Simulation summary

## tetragonal CuSnSb2 (space group I-42d, no. 122), (001) plane strained biaxially by -1.5%
DFT-r2SCAN results
strain perpendicular to the (001) plane: 2.283 %

## tetragonal Fe2WCSn (space group P4/mmm, no. 123), (001) plane strained biaxially by -2%
DFT-PBEsol results
strain perpendicular to the (001) plane: 0.769 %

## tetragonal LiHg2InSe2S2 (space group P-4, no. 81), (001) plane strained biaxially by -1%
DFT-r2SCAN results
strain perpendicular to the (001) plane: 1.329 %